Task: estimate the r²SCAN result for Hf2B3 [Cmcm].
Answer: Hf 5d orbital occupancy per atom 3.0, occupied Hf 5d band center relative to the Fermi level -2.94 eV, B 2p orbital occupancy per atom 2.5 and occupied B 2p band center relative to the Fermi level -4.29 eV

Task: estimate the r²SCAN result for HfPdSn [P63mc].
Answer: average interband dielectric loss factor ε″ over the 800–2500 nm band 15

Q: What does PBEsol give for AlNiCu2 [No. 25]?
A: The lowest zone-centre optic mode frequency (negative when imaginary) is 151.9 cm⁻¹, the electron-phonon coupling constant λ is 0.188 and the electron MFP at 300 K is 16.73 nm.

Task: estimate the r2SCAN+DMFT at 600 K with a fixed double counting result for WMn2B4 [Immm] (double counting: fixed, bands: r2scan, kelvin: 600).
Answer: magnetic-ion character at the poorer band edge in DMFT, set to 0 if gapless or if a wide band determines the gap 0.00 %

Q: What does r2SCAN+rVV10 give for Gd2O3(110) with a ZrS2(0001) overlayer?
A: The separation work is 0.470 J m⁻², the shortest film–substrate distance is 2.75 Å and the dipole-induced potential shift at the interface is 0.843 eV.

Task: estimate the PBEsol result for In2B3AsBi4 [No. 160].
Answer: density of states N(E) averaged over approximately EF ± 0.2 eV 0.380 states/eV per atom

Q: What does r2SCAN+rVV10 give for LaAlTe3 [C2/m] (at 600 K)?
A: The frequency at 50% cumulative lattice thermal conductivity for 100 nm grains is 36 cm⁻¹ and the frequency at 90% cumulative lattice thermal conductivity for 100 nm grains is 100 cm⁻¹.

Task: estimate the r2SCAN+rVV10 result for the 155Gd Mössbauer spectrum of K2Gd2Sb2Se9 [C2/m].
Answer: site-averaged isomer shift δIS (rel. to SmPd3 source) 0.63 mm/s

Q: What does r²SCAN give for hexagonal zirconium ruthenium phosphide?
A: The first-neighbor distance r(Ru–P) is 2.47 Å and the first-neighbor distance r(Zr–P) is 2.68 Å.

Task: estimate the r²SCAN result for La3Pd2CuAl3 [P-62m].
Answer: bare plasma frequency ωpl 3.23 eV, √⟨v_F²⟩ 4.02 ×10⁵ m/s, electrical resistivity times electron MFP 19.9 ×10⁻¹⁶ Ω m², lowest plasma frequency ωp 2.70 eV, Drude plasma energy (maximum over directions) 4.09 eV and ρ0λ along the best axis 12.9 ×10⁻¹⁶ Ω m²

Task: estimate the r²SCAN result for rubidium periodate (RbIO4) [No. 88].
Answer: me* 0.79 m₀

Q: What does r²SCAN give for bixbyite In2O3 [Ia-3]?
A: The static dielectric constant κ is 10.5.

Task: estimate the HSE06 result for MnPaSi2O8 [No. 119].
Answer: computed minimum direct band gap 1.18 eV

Q: What does r2SCAN+U+rVV10 give for RbCrCl3 [No. 15] (temp. 300 K)?
A: The a-axis κph within one 100 nm crystallite is 0.45 W/(m·K), the grain-interior phonon thermal conductivity parallel to b at 100 nm grain size is 0.40 W/(m·K) and the κL along c in a single 100 nm grain is 0.76 W/(m·K).

Q: What does PBEsol give for SrCu4P2 [No. 166]?
A: The lowest zone-centre optic mode frequency (negative when imaginary) is 83.77 cm⁻¹.

Task: estimate the r²SCAN result for Ni5Zn [No. 65].
Answer: ε1 at 633 nm -13 and dielectric loss factor ε″ at 633 nm wavelength 20

Q: What does r²SCAN give for MgCu2O4 [No. 74] (remark: doubtful)?
A: The a-axis length is 5.773 Å, the b-axis lattice constant is 5.823 Å and the c is 8.333 Å.

Q: What does r²SCAN give for Pb2(BO3)Br [No. 150]?
A: The absolute value of eQV_zz/h at the bromine nucleus is 6.38 MHz and the position of the highest-frequency peak in the bromine NQR spectrum is 3.19 MHz.

Q: What does r²SCAN give for SrRhZn2 [No. 166]?
A: The bare plasma frequency ωpl is 4.04 eV, the √⟨v_F²⟩ is 5.68 ×10⁵ m/s, the electrical resistivity times electron MFP is 19.2 ×10⁻¹⁶ Ω m², the lowest plasma frequency ωp is 2.06 eV, the Drude plasma energy (maximum over directions) is 4.73 eV and the ρ0λ along the best axis is 14.5 ×10⁻¹⁶ Ω m².

Task: estimate the r²SCAN result for Ti2TaAl [No. 123].
Answer: stiffness matrix element C11 157 GPa, stiffness matrix element C12 119 GPa, stiffness matrix element C13 93.4 GPa, stiffness matrix element C33 165 GPa, stiffness matrix element C44 90.7 GPa and stiffness matrix element C66 86.9 GPa

Task: estimate the r²SCAN result for MgIn4Sn3 [No. 71].
Answer: electric field gradient Vzz at Mg 0.35 ×10²¹ V/m², η of the EFG at Mg 0.20, absolute value of eQV_zz/h at the magnesium nucleus 1.67 MHz and position of the highest-frequency peak in the magnesium NQR spectrum 0.499 MHz

Task: estimate the r2SCAN shifted to the HSE06 gap result for K2TlYO4 [P2/m].
Answer: direct optical absorption onset E_onset at 1 μm⁻¹ 2.96 eV, computed offset of the absorption onset above the band gap 0.32 eV, direct optical absorption onset E_onset at 10 μm⁻¹ 3.75 eV, direct optical absorption coefficient α at λ = 589 nm 0.00 per μm and theoretical maximum power conversion efficiency of a 0.5 μm thick solar cell from direct absorption 4.5 %

Task: estimate the r2SCAN+rVV10 result for NaSbH2Cl8 [C2/m].
Answer: energy above hull (E_hull) 5 meV/atom, atomization energy per atom 2.64 eV/atom, ρ 2.50 g/cm³ and DFT+SOC formation energy -1.043 eV/atom

Task: estimate the r²SCAN result for tugtupite (Na4BeAlSi4O12Cl).
Answer: electric field gradient Vzz at Si -2.99 ×10²¹ V/m², η of the EFG at Si 0.70, electric field gradient Vzz at Cl 0.44 ×10²¹ V/m², η of the EFG at Cl 0.00, absolute value of eQV_zz/h at the chlorine nucleus 0.862 MHz and position of the highest-frequency peak in the chlorine NQR spectrum 0.431 MHz

Task: estimate the r²SCAN result for BiInIrO6 [No. 163].
Answer: shear modulus G 55.5 GPa, tensile modulus 144 GPa, Poisson's coefficient ν 0.30, ρ 8.43 g/cm³, bulk modulus of elasticity 110 GPa and universal anisotropy factor AU 0.84

Q: What does r²SCAN give for Ca2Hf3S8 [No. 12]?
A: The Pugh's ratio B/G is 2.45, the speed of sound (longitudinal) is 4.47 km/s, the transverse acoustic velocity is 2.30 km/s, the average sound velocity is 2.57 km/s, the θD is 265 K and the minimum lattice thermal conductivity is 0.61 W/(m·K).

Task: estimate the r²SCAN result for CsAgHfF6 [P312].
Answer: lowest zone-centre optic mode frequency (negative when imaginary) 18.93 cm⁻¹

Task: estimate the r2SCAN with spin–orbit coupling result for electrons in pyrite-type MgTe2 [Pa-3] (remark: The undoped crystal's own electrons and holes change the coefficient by 10 μV/K or more up to 10¹⁸ per cm³ at 900 K, and the second set's often at heavier doping and lower temperature too. Those values hang on the gap, and on giving electrons and holes the same relaxation time. r2SCAN usually makes a gap too narrow. HSE06 gives these bands a gap of 1.73 eV).
Answer: maximum power factor divided by relaxation time at 300 K with a Seebeck coefficient magnitude of at least 100 μV/K 2.5 ×10¹⁰ W/(m K² s)

Q: What does r²SCAN give for Zr3Mn [No. 123]?
A: The hyperbolic spectral bandwidth Δ(ħω) is 0.00 eV and the average interband dielectric loss factor ε″ over the 800–2500 nm band is 50.

Q: What does r2SCAN with spin–orbit coupling give for electrons in the conduction band of ScB3O6 [No. 5]?
A: The Seebeck coefficient S at T = 300 K and doping concentration 1e+18 cm⁻³ is -656 μV/K, the Seebeck coefficient S at T = 300 K and doping concentration 1e+19 cm⁻³ is -458 μV/K, the Seebeck coefficient S at T = 300 K and doping concentration 1e+20 cm⁻³ is -261 μV/K and the Seebeck coefficient S at T = 300 K and doping concentration 1e+21 cm⁻³ is -79 μV/K.

Task: estimate the r²SCAN result for Y5Si3 on Si(001), with segregated In.
Answer: interfacial energy per unit area (γ_int) 0.24 J m⁻²

Task: estimate the r2SCAN with spin–orbit coupling result for BiMg2MnO6 [R3].
Answer: spin part of the magnetisation 0.21 T